Computed values

Formula & Symmetry & Functional & Energy above hull [meV/atom] & Cohesive energy [eV/atom] & States at Fermi level [per eV per atom] & Unenhanced Sommerfeld coefficient [mJ/(mol K²)] & Density [g/cm³] \\
\hline
VCo₃ & P6₃/mmc & r2SCAN & 35 & 4.76 & 0.73 & 6.88 & 8.71 \\